Calculated properties

With r2SCAN+rVV10, we obtain for trigonal VMoTeSe₃ (P3m1) a volume of the unit cell of 130.7 Å³ and a number of atoms in the cell of 6.
Calculations on orthorhombic FeCoNi₂B₂ (Fmm2) with PET-OMat-S (machine-learned potential) yield a volume of the unit cell (Z = 4) of 210.0 Å³.